DFT results

SevenNet-l3i5 (machine-learned potential) gives tetragonal PdPt2Si3 in P4mm a volume of the unit cell of 177.5 Å³, a number of atoms in the cell of 12 and a volume per atom of 14.79 Å³.
DFT (r2SCAN) gives monoclinic FeCoNi2B4 in Pm a volume of the unit cell of 61.93 Å³, a number of atoms in the cell of 8 and a volume per atom of 7.742 Å³.
rVV10 predicts that WTe2 in R3m has a volume of the unit cell (hexagonal axes, Z = 3) of 240.8 Å³ and a volume per atom of 26.76 Å³.
MACE-MPA-0 (machine-learned potential) predicts that orthorhombic InCuO in Cmme has a volume of the unit cell of 212.0 Å³ and a number of formula units Z of 4.